First-principles data

Ga2 Se4 Zn1 [P4̄2m], Se on the Ga site (Se_{Ga}); r2SCAN with HSE06 band edges; E_ZPL (hole capture, initial charge -1) 1.27 eV; lattice reorganization energy λ (h⁺ capture, initial q = -1) 0.33 eV; average phonon energy for hole capture in charge state -1 18 meV; classical hole capture barrier (q = -1) 0.66 eV; vertical emission energy for radiative hole capture by the -1 state 0.94 eV; emission FWHM at 300 K for hole capture in charge state -1 0.31 eV
Li1 Mo2 O12 P3 [P1̄]; r2SCAN+U; d_NN(P–O) 1.50 Å; d_NN(Li–O) 1.92 Å; d_NN(Mo–O) 1.95 Å
C₇H₅N₄Tl [C2/c]; r2SCAN+rVV10; K/μ 3.86; compressional wave velocity 2.74 km/s; transverse sound velocity 1.20 km/s; average speed of sound 1.36 km/s; θ_D 181 K; κ_min 0.57 W/m·K
B2 Cd1 O6 Zn2 [P1]; r²SCAN; hole effective mass at 21° from [11̄1̄] 1.1 m_e; hole effective mass at 5° from [011̄] 2.8 m_e; hole effective mass at 6° from [111] 6.7 m_e
Ba1 Cu2 Ga4 Pd1 [R3̄m]; r²SCAN; imaginary part of the interband dielectric function at 3 eV 11; imaginary part of the interband dielectric function at 5 eV 6.8
K1 Na2 O15 Si6 Y1 [Imma]; r²SCAN; electron effective mass m* 0.51 m_e
As2 Hf1 O7 [P2₁/c]; r²SCAN; bulk elastic modulus 19 GPa
amorphous Si41Te59; r2SCAN with HSE06's shift (remark: a learned potential made the glass; this method failed a lab check: Tauc gap, between like materials); calculated E_g (Tauc) 1.181 eV
Fr1 I2 Li1 [P4/nmm]; r2SCAN+rVV10; hole effective mass m_h* in the (001) plane 0.44 m_e
Ga1 In1 Mg1 Te4 [I4̄]; r2SCAN+rVV10; shear modulus μ 16.4 GPa; modulus of elasticity in tension 41.6 GPa; Poisson coefficient 0.27; density 5.12 g/cc; K 30.2 GPa; universal elastic anisotropy index 0.92
monoclinic HfO2 [P21/c], N on O's site next to S on O's site; HSE06 (remark: N_O–S_O(+7) has rearranged away from the named sites; N_O–S_O(+7) may not be converged; the host may rearrange around N_O(+6); N_O(+6) may not be converged; S_O(+8) may not be converged; a level of N_O–S_O may be missing); binding energy (Fermi level at the host's own trapped hole's level, energy released on pairing) -2.99 eV
Ac2 I2 Mg1 N2 [I4/mmm]; r2SCAN+rVV10; monolayer electron affinity 2.94 eV; monolayer thickness t (top to bottom atomic plane) 6.93 Å; lattice strain on going from bulk to free-standing monolayer -0.3 %; layer-to-layer distance in the crystal 9.75 Å; min. interlayer contact length 4.18 Å
Bi1 Eu1 O6 Sr2 [R3̄]; r²SCAN; hole effective mass m_h* in the (001) plane 2.7 m_e; hole effective mass along c 3.5 m_e
ordered La₂In₀.₅Ga₀.₅ [C2/m]; r²SCAN; energy above the hull (EAH) 49 meV per atom; atomization energy per atom 3.94 eV/atom; density 6.64 g/cc
Ga2 Si5 Y4 [P2/m]; r²SCAN; real permittivity ε′ at 633 nm 1.7; imaginary part of the dielectric function at 633 nm 27
tetradymite-type Sb₂Te₂Se [R3̄m]; r2SCAN+rVV10; hole effective mass m_h* in the (001) plane 0.14 m_e; hole effective mass along c 0.12 m_e
Mg5Rh2 [Ibam]; r²SCAN; bare conduction-electron plasma energy E_p 4.97 eV; lowest of the three principal unscreened plasma energies 4.65 eV; lowest bulk plasmon energy 12.11 eV; quasi-static Q_LSPR (−ε_1/ε_2) at 633 nm 0.73; total solar absorptance of an opaque surface 31 %; visible light transmittance of a 10 nm film 30 %
Cu2 Sr1 [P6/mmm], cell parameters taken from SrZn₂; PBEsol; lowest q = 0 optical phonon frequency ν_opt (minus sign if imaginary) 101.7 1/cm; ρ_ab (phonon-limited, 300 K) 7.990 μΩ·cm; phonon-limited electrical resistivity ρ_c at 300 K 13.94 μΩ·cm; electron-phonon coupling constant λ 0.219; electronic mean free path at T = 300 K 17.61 nm
K2 Mn1 Te6 Zr2 [C2/m]; r2SCAN+rVV10 shifted to the HSE06 gap; calculated absorption onset relative to the band gap 0.23 eV; direct optical absorption onset E_onset at 10 μm⁻¹ 1.35 eV; direct-transition absorption coefficient α(589 nm) 26 per μm; ideal solar cell efficiency η (thickness L = 0.5 μm, direct absorption) 26.0 %
Ni5 Si3 [I4cm]; r²SCAN; real permittivity ε′ at 633 nm -0.56; imaginary part of the dielectric function at 633 nm 21
Cs2InAs [Amm2]; PBEsol; lowest q = 0 optical phonon frequency ν_opt (minus sign if imaginary) 35.38 1/cm
Hf2 La1 Rh2 [I4/mmm]; r²SCAN; 400–700 nm absorption cross section per volume of a sphere in water in the small-particle limit 15 μm²/μm³; 700–1350 nm absorption cross section per volume of a sphere in water in the small-particle limit 5.6 μm²/μm³
K1 La1 S2 [R3̄m], electrons in the conduction band; r2SCAN + SOC; absolute Seebeck coefficient S(T = 900 K) at doping level N = 1e+18 cm⁻³ -701 μV K⁻¹; absolute Seebeck coefficient S(T = 900 K) at doping level N = 1e+19 cm⁻³ -503 μV K⁻¹; absolute Seebeck coefficient S(T = 900 K) at doping level N = 1e+20 cm⁻³ -307 μV K⁻¹; absolute Seebeck coefficient S(T = 900 K) at doping level N = 1e+21 cm⁻³ -130 μV K⁻¹
(011̄2)-oriented Cd3 Zr2 surface [R3̄m]; PBEsol; surface energy γ 1.1 J/m²
Al1 Fe2 Si1 [P4/mmm]; r²SCAN; magnon bandwidth 135 meV
Sc4Pd2Pt [R-3m]; r²SCAN; 400–700 nm absorption cross section per volume of a sphere in water in the small-particle limit 26 μm²/μm³; 700–1350 nm absorption cross section per volume of a sphere in water in the small-particle limit 6.1 μm²/μm³
Mo1 Ta1 [Cmmm]; r2SCAN+rVV10; bulk elastic modulus 240 GPa
NaSrCmWO₆ [F4̄3m]; r²SCAN; energy above the hull (EAH) 208 meV per atom; atomization energy per atom 5.84 eV/atom; density 8.22 g/cc; total moment μ_tot 0.00 μB per formula unit; E_form (SOC) -2.655 eV/atom
Sr2AlO3H [I4mm]; r2SCAN+rVV10; enthalpy of formation -2.7 eV/atom
Mg2NiNb2O8 [C2/c]; r2SCAN+U; Mg RMS displacement per axis at 0 K 0.050 Å; Ni RMS displacement per axis at 0 K 0.040 Å; Nb RMS displacement per axis at 0 K 0.032 Å; O RMS displacement per axis at 0 K 0.054 Å
Nb2 O9 V4 [P1̄]; r2SCAN+U; bulk elastic modulus 181 GPa
ordered Mg₀.₃₇₅Cd₀.₂₅Zn₀.₃₇₅Se [Pm], Ga at the Zn position (Ga_{Zn}) (site 2 of 3), 1 in every 6 substituted; PBEsol; ΔE_sub 1.0 eV